Calculations on Ag3PdBa (No. 107) with r2SCAN yield a unit cell volume (Z = 2) of 233.4 Å³. Calculations on Nb2Pb2O7 (No. 36) with PBEsol yield a volume of the conventional unit cell of 619.2 Å³ and a number of formula units Z of 4. Calculations on C22H32NiO4P2S4 (P-1) with r2SCAN+rVV10 yield a cell volume (Z = 1) of 646.1 Å³. Calculations on Cu3Pd2Ti2 (No. 12) with r2SCAN yield a unit-cell volume (14 atoms) of 192.8 Å³ and a volume per atom of 13.77 Å³. With WC, we obtain for Zn5Y (No. 191) a conventional cell volume of 96.53 Å³ and a number of formula units Z of 1. With PBEsol, we obtain for InAlGa2Sc6N10 (No. 38) a conventional cell volume of 432.6 Å³, a number of formula units Z of 2 and a volume per atom of 10.82 Å³. With PBEsol, we obtain for ZnTaSb2 (R3m) a unit-cell volume (hexagonal axes) of 347.3 Å³ and a number of atoms in the cell of 12. With PBE, we obtain for Al8Mn4Lu (No. 139) a volume of the conventional unit cell (26 atoms) of 386.4 Å³.